DFT results

Formula  Space group  Theory  Calculated VBM–CBM gap [eV]
CdIn4Sb4S  No. 8  G0W0 with spin-orbit coupling  0.18